First-principles data

With DFT (PBEsol), we obtain for PdCu₃ (space group P6₃/mmc) a unit cell volume of 97.58 Å³, a number of formula units Z of 2 and a volume per atom of 12.20 Å³.

Calculations on Lu₂CuGa₈ (space group P4/mmm) with r2SCAN meta-GGA yield a volume of the conventional unit cell of 193.2 Å³ and a number of atoms in the cell of 11.

With r2SCAN meta-GGA, we obtain for CaZn₂Ge₂ (space group Fmmm) a unit cell volume (20 atoms) of 383.3 Å³.

Calculations on Rb₂SnCd₂Te₄ (space group C2/m) with r2SCAN+SOC yield a conventional cell volume (Z = 2) of 664.3 Å³.

With DFT-LDA, we obtain for Ca₃InO (space group Pm3̄m) a volume of the conventional unit cell of 106.6 Å³ and a number of atoms in the cell of 5.

With r2SCAN meta-GGA, we obtain for Li3O (space group P-3m1) a unit cell volume of 932.0 Å³ and a number of atoms in the cell of 80.

Calculations on Tl6TeO6 (space group R-3) with DFT (PBE) yield a unit cell volume (hexagonal axes) of 917.1 Å³, a number of formula units Z of 3 and a volume per atom of 23.52 Å³.

Calculations on CrAsS₂ (space group C2/m) with r2SCAN meta-GGA yield a conventional cell volume of 154.1 Å³, a number of formula units Z of 2 and a volume per atom of 19.26 Å³.

Calculations on InGaSe₂ (space group Pm) with PBE+D3(BJ) yield a cell volume of 428.9 Å³ and a number of formula units Z of 4.

With PET-OMAD-S (machine-learned potential), we obtain for BaCaAuSb (space group F4̄3m) a unit cell volume (16 atoms) of 472.5 Å³ and a volume per atom of 29.53 Å³.

With DFT (PBEsol), we obtain for TiN (space group P63/mmc) a conventional cell volume (4 atoms) of 38.57 Å³.

With DFT (PBE), we obtain for Cd₃In₂SiO₈ (space group Cm) a volume of the conventional unit cell (28 atoms) of 385.9 Å³.

With DFT (PBEsol), we obtain for K2NaLiPbO4 (space group Cm) a volume of the conventional unit cell of 272.1 Å³, a number of atoms in the cell of 18 and a volume per atom of 15.11 Å³.

With r2SCAN+SOC, we obtain for CrB-type NbB a volume of the unit cell of 91.35 Å³ and a number of formula units Z of 4.

Calculations on WRu₂Al₈ (space group C2/m) with PET-MAD-S 1.6 (machine-learned potential) yield a conventional cell volume of 316.7 Å³ and a number of atoms in the cell of 22.

With r2SCAN meta-GGA, we obtain for ScSiO₂N (space group P6₃cm) a cell volume (30 atoms) of 291.6 Å³.

With SCAN, we obtain for BaCdSe2 (space group P63/mmc) a cell volume V (Z = 2) of 230.4 Å³.

Calculations on ScZrPt₂ (space group Cmcm) with r2SCAN meta-GGA yield a volume of the unit cell (16 atoms) of 294.2 Å³.

Calculations on PdNi (space group R3̄m) with EAM (force field) yield a cell volume (hexagonal axes) of 79.22 Å³ and a number of formula units Z of 3.

Calculations on zinc-blende SiGe (space group F-43m) with WC yield a unit cell volume (8 atoms) of 174.2 Å³.

Calculations on BeMgCd₂Te₄ (space group Cm) with PET-OMAD-S (machine-learned potential) yield a volume of the unit cell of 490.5 Å³ and a number of formula units Z of 2.

Calculations on HfCoGa₅ (space group P4/mmm) with r2SCAN meta-GGA yield a volume of the conventional unit cell (7 atoms) of 109.6 Å³.

Calculations on Pd3PtBi4 (space group Cm) with r2SCAN meta-GGA yield a volume of the conventional unit cell of 344.2 Å³ and a number of atoms in the cell of 16.

Calculations on Ba₅PbBi₂ (space group Cmcm) with r2SCAN meta-GGA yield a cell volume of 1475 Å³ and a number of formula units Z of 4.